crystal, space group, case, functional, remark, result
GeHfSe₄, #88, uniaxially strained by +1.2% along [100], HSE06 hybrid DFT, -, computed band gap 0.00 eV
Cl₆KNaPa, #163, -, r2SCAN+rVV10, -, E_hull 6 meV per atom; E_coh per atom 4.15 eV atom⁻¹; density 3.01 g/cm^3; E_form (SOC) -2.279 eV atom⁻¹
rubidium iodate (RbIO₃), #160, keeping the CsIO₃ lattice, DFT (PBEsol), -, lowest Γ-point phonon frequency excluding acoustic modes (imaginary reported as negative) 56.52 cm-1; average high-frequency dielectric constant 3.430; directionally averaged long-wavelength refractive index 1.852; extraordinary minus ordinary refractive index -0.140
Y5NiSb2, Pnma, -, r2SCAN+rVV10, -, Sb 5p orbital occupancy per atom 3.9; EF-referenced center of mass of the occupied Sb 5p partial DOS -3.17 eV
K₃SSe₂, #189, -, HSE06 hybrid DFT, -, computed band gap 1.71 eV
In₆O₁₂W, #148, Sn(In), r2SCAN with HSE06 band edges, further charges may be stable, "zero-phonon line (ZPL) for hole capture at q = 0 3.47 eV; relaxation energy for hole capture in charge state 0 1.01 eV; average vibrational quantum for hole capture by a center of charge 0 60 meV; Huang–Rhys factor (lower bound) for hole capture in the 0 charge state 16.8; classical hole capture barrier from the configuration coordinate diagram (initial charge 0) 1.50 eV; free-to-bound emission peak (radiative hole capture, initial q = 0) 2.46 eV"
AgO₅PPd, #2, -, HSE06 hybrid DFT, -, magnitude of the largest Pd magnetic moment within atomic spheres 0.75 μB; magnitude of the largest O magnetic moment within atomic spheres 0.29 μB
CdP₄Si₂Zn, #82, -, r2SCAN + SOC, -, 900 K thermoelectric power (TEP) without doping -282 μV K⁻¹
CaLiPt₂Si₂, #164, -, r2SCAN meta-GGA, -, hyperbolic spectral bandwidth Δ(ħω) 0.52 eV; interband ε2 averaged over 800–2500 nm 16
CuBSSe, #122, random substitutional alloy, r2SCAN meta-GGA, -, formation enthalpy -0.30 eV atom⁻¹
K2NiF4-type HfO₄Sr₂, -, "F(O), atomic position 4e: 0, 0, 0.16", r2SCAN with HSE06 band edges, "The perfect crystal gains by a distortion that a defect or a carrier set off in another calculation, so it is probably unstable at 0 K, and these numbers are for the undistorted form", "zero-phonon line (ZPL) for hole capture at q = -1 4.44 eV; relaxation energy for hole capture in charge state -1 1.04 eV; average vibrational quantum for hole capture by a center of charge -1 42 meV; Huang–Rhys factor (lower bound) for hole capture in the -1 charge state 24.6; free-to-bound emission peak (radiative hole capture, initial q = -1) 3.40 eV"
HfGeTe4, Cmc21, -, r2SCAN meta-GGA, -, hole Fröhlich polaron binding energy 4 meV; large-polaron binding energy for electrons 4 meV